{"compound": "2H-AuAlO2", "space_group": "#194", "method": "r²SCAN+rVV10", "unit cell volume (8 atoms) [Å³]": 88.24, "volume per atom [Å³]": 11.03}
{"compound": "InGa3As4", "space_group": "P-4m2", "method": "DFT-PBEsol", "volume of the conventional unit cell (8 atoms) [Å³]": 192.1}
{"compound": "Ru2CoNiPt4", "space_group": "#166", "method": "SevenNet-0 (machine-learned potential)", "volume of the conventional unit cell (hexagonal axes, Z = 3) [Å³]": 339.0, "volume per atom [Å³]": 14.13}
{"compound": "ordered Na0.5Li2.5Sn2", "space_group": "#160", "method": "DFT-r2SCAN", "unit cell volume (hexagonal axes) [Å³]": 668.1, "number of atoms in the cell": 30}
{"compound": "V3MoC4", "space_group": "#221", "method": "DFT-PBE", "volume of the conventional unit cell (8 atoms) [Å³]": 75.04, "volume per atom [Å³]": 9.380}
{"compound": "WSTe", "space_group": "#160", "method": "HSE06+D3", "unit cell volume (hexagonal axes) [Å³]": 384.4, "number of formula units Z": 6}
{"compound": "zircon-type scandium arsenate", "space_group": "#141", "method": "PET-OMAD-S (machine-learned potential)", "unit cell volume [Å³]": 280.3, "number of atoms in the cell": 24}
{"compound": "HfZr3Cu2", "space_group": "P4mm", "method": "r²SCAN+SOC", "volume of the conventional unit cell (6 atoms) [Å³]": 114.6, "volume per atom [Å³]": 19.11}
{"compound": "Rb2PbHfSe4", "space_group": "P2/m", "method": "DFT-HSE06", "unit cell volume (Z = 1) [Å³]": 243.6}
{"compound": "Rb5TaTl2As4", "space_group": "#62", "method": "r²SCAN+rVV10", "volume of the conventional unit cell (Z = 4) [Å³]": 1634}
{"compound": "CsWSO6", "space_group": "#149", "method": "PET-OMat-S (machine-learned potential)", "volume of the conventional unit cell [Å³]": 147.6, "number of atoms in the cell": 9, "volume per atom [Å³]": 16.40}
{"compound": "Al3BAs4", "space_group": "#8", "method": "GFN1-xTB (tight binding)", "conventional cell volume (Z = 2) [Å³]": 309.3}